Computed values

LuScNb₂Si₂ (Ima2, orthorhombic) by PET-OMAD-S (machine-learned potential) → Debye temperature Θ_D from the average sound velocity 311.9 K
RhGa₃ (P4₂/mnm, tetragonal) by DFT (r2SCAN) → d_NN(Rh–Ga) 2.44 Å
C14 Laves phase Li2Ca (P63/mmc) by DFT (r2SCAN) → unscreened free-carrier plasma energy ħω_p 4.97 eV, lowest principal unscreened plasma frequency 4.34 eV, lowest volume plasmon energy E_p 7.64 eV, −ε_1/ε_2 at 633 nm 6.2, solar energy absorption of an opaque layer 10 %, visible light transmittance of a 10 nm film 73 %
Zr3GeO8 (I-42m) by DFT (r2SCAN) → shear modulus of elasticity 64.1 GPa, Young's modulus (Y) 175 GPa
MgPd3As (C2/m) by DFT (r2SCAN) → volume 15.6 Å^3/atom
In₄AlAs₄Sb (R3m, rhombohedral) by PET-OMat-S (machine-learned potential) → elastic tensor component C44 21.31 GPa, isotropic Poisson ratio (VRH) 0.283, Vickers hardness (empirical model) 3.590 GPa, v_L (polycrystal) 3.930 km s⁻¹, S-wave velocity of the polycrystalline material 2.163 km s⁻¹, Debye temperature Θ_D from the average sound velocity 231.9 K
hexagonal dipalladium silicide by DFT (r2SCAN) → Pd root mean square displacement (1D RMSD) at 0 K 0.039 Å, Si root mean square displacement (1D RMSD) at 0 K 0.051 Å
vertical WSTe/WSeS heterostructure of monolayers by r²SCAN+rVV10 → interlayer binding energy 18.30 meV/Å^2, van der Waals gap 3.646 Å, interface dipole (ID) -0.121 eV
Zn₂PdO₄ (Cmmm, orthorhombic) by hybrid DFT (HSE06) → calculated minimum vertical gap between the valence and conduction bands 3.42 eV, calculated E_g (with SOC) 2.87 eV, density 6.39 g/cm^3, energy relative to competing phases 79 meV atom⁻¹
zinc-blende boron monoarsenide (F4̄3m, cubic), interstitial chromium diffusion, neutral by DFT (r2SCAN) (remark: At the highest saddle the closed shell isn't the lowest electronic state; If the spin changes on the way, to 4 unpaired electrons, the barrier in r2SCAN could be as low as 1.86 eV; If the spin changes on the way, to 4 unpaired electrons, the barrier in HSE06 could be as low as 1.51 eV; If the spin changes on the way, to 2 unpaired electrons, the barrier in r2SCAN in the smaller cell could be as low as 2.58 eV) → E_mig for 3D diffusion 3.48 eV
zircon (ZrSiO₄), (V(Si) + P(Si)) complex by PBE0 (remark: P_Si–v_Si can rearrange into a lower defect; v_Si can rearrange into a lower defect) → binding energy for (P(Si)-V(Si))³⁻ formed from P(Si)⁺ + V(Si)⁴⁻ (isolated defects minus complex) 1.07 eV
CuP₁₀ (P1̄, triclinic) by r²SCAN+rVV10 → mean Cu Bader volume 14.5 Å3, mean P Bader volume 20.8 Å3
Sm₂SnS₅ (Pbam, orthorhombic) by DFT (r2SCAN) → hole mass along the a-axis 0.63 m_0, hole eff. mass (c direction) 1.3 m_0, effective hole mass parallel to b 1.6 m_0
BiF₄ (I4₁/amd, tetragonal) by DFT (r2SCAN) → interband imaginary permittivity ε″ at 0.5 eV 14, interband imaginary permittivity ε″ at 0.75 eV 8.1, interband imaginary permittivity ε″ at 1 eV 3.2, interband imaginary permittivity ε″ at 1.25 eV 0.54, interband imaginary permittivity ε″ at 1.5 eV 0.12, interband imaginary permittivity ε″ at 2 eV 0.02
MgRhAu₂ (P4/mmm, tetragonal) by DFT (r2SCAN) → shear modulus of elasticity 54.4 GPa, Young's modulus (Y) 146 GPa, lateral contraction ratio ν 0.34, density 13.5 g/cm^3, bulk modulus B 150 GPa, universal anisotropy factor A_U 0.96
YCu₁₁Ga (C2/m, monoclinic) by DFT (r2SCAN) (remark: metallic, and in good metals electrons carry most of the heat) → bulk modulus divided by modulus of rigidity 2.80, longitudinal wave speed c_L 4.90 km s⁻¹, transverse wave speed c_T 2.41 km s⁻¹, mean sound velocity v_m 2.71 km s⁻¹, Debye temperature T_D 342 K, minimum lattice contribution to the thermal conductivity 0.97 W m-1 K-1
KNbO3/BaTiO3 on SrTiO3(001) by a dielectric-dependent hybrid+SOC → calculated bandgap of KNbO₃ 2.983 eV, calculated bandgap of BaTiO₃ 3.203 eV
C₁₉H₁₆N₄S (P1̄, triclinic) by r²SCAN+rVV10 → formation energy relative to the convex hull 228 meV atom⁻¹, energy of cohesion 5.12 eV per atom, density 1.45 g/cm^3
AlPt₂Ga (I4/mmm, tetragonal) by PET-OMat-S (machine-learned potential) → lowest zone-centre optic mode frequency (negative when imaginary) 61.54 1/cm
LaCuMgFeO6 (Pc) by DFT (r2SCAN) → E_form -2.09 eV per atom
Sr₄Hf₃SnO₁₂ (P1̄, triclinic), Sb(Sn) by DD-RSH-CAM → (-/+) thermodynamic transition level above the valence band edge 5.42 eV, (-/+) thermodynamic transition level below the conduction band edge 1.85 eV
RhSnS (P2₁/c, monoclinic), V(Rh) by r²SCAN with HSE06 band edges (remark: further charges may be stable) → spectral width of the emission at T = 300 K (e⁻ capture, initial q = +1) 0.18 eV
SrCaNCl (P6₃mc, hexagonal) by r²SCAN+D4 → lowest zone-centre optic mode frequency (negative when imaginary) 51.99 1/cm, average ε_∞ 4.302, isotropically averaged refractive index n(λ → ∞) 2.074, optical anisotropy Δn (n_e − n_o) -0.092
BiSc₃Te₂ (Immm, orthorhombic) by Ziman's formula (on r²SCAN's electron-phonon coupling, with PBEsol's spin-orbit correction) → r2SCAN phonon-limited temperature coefficient of resistivity α at 300 K with any correction for spin-orbit coupling 0.352 % per K
MgCo5MnO12 (P1) by hybrid DFT (HSE06) → calculated band gap energy E_g of the free-standing monolayer 2.65 eV
rhombohedral potassium metaniobate by DFT (r2SCAN) → band-gap shift per unit pressure -52.1 meV/GPa, calculated bandgap volume deformation potential α_V 6.50 eV, calculated derivative of the smallest direct gap with respect to ln V 7.55 eV, bulk modulus B 125 GPa [lab value: KNbO3 (orthorhombic, Amm2): bulk modulus = 143 GPa (300 K, isothermal, Murnaghan fit up to 12 GPa, X-ray diffraction under pressure)]
Cu₅Sn (C2/m, monoclinic) by hybrid DFT (HSE06) → E_form -0.01 eV per atom
Cs₄P₂Se₆·4H₂O (Pnnm, orthorhombic) by DFT (r2SCAN) → number of electrons in occupied 5p states per Cs atom 6.0, band center ε_5p − E_VBM of occupied Cs states -8.09 eV, number of electrons in occupied 1s states per H atom 0.4, band center ε_1s − E_VBM of occupied H states -8.21 eV, number of electrons in occupied 3p states per P atom 2.3, band center ε_3p − E_VBM of occupied P states -4.46 eV
KAgGeF₆ (P312, trigonal) by DFT (r2SCAN) → formation energy relative to the convex hull 23 meV atom⁻¹, energy of cohesion 3.93 eV per atom, density 3.68 g/cm^3
MgTaGe (P4/nmm) by DFT (r2SCAN) → E_form -0.29 eV per atom
praseodymium oxide iodide (P4/nmm, tetragonal) by r²SCAN+rVV10 → rms thermal displacement of Pr atoms parallel to c at 298 K 0.100 Å, rms thermal displacement of Pr atoms normal to the c axis at 298 K 0.074 Å, rms thermal displacement of O atoms parallel to c at 298 K 0.109 Å, rms thermal displacement of O atoms normal to the c axis at 298 K 0.078 Å, rms thermal displacement of I atoms parallel to c at 298 K 0.112 Å, rms thermal displacement of I atoms normal to the c axis at 298 K 0.113 Å
BaCu2SnGe (P4/nmm) by DFT (r2SCAN) → EFG V_zz (Ge) 1.79 ×10²¹ V/m², Ge quadrupolar asymmetry parameter η_Q 0.00, abs(C_Q) for Ge 8.47 MHz, highest nuclear quadrupole resonance frequency of germanium 1.41 MHz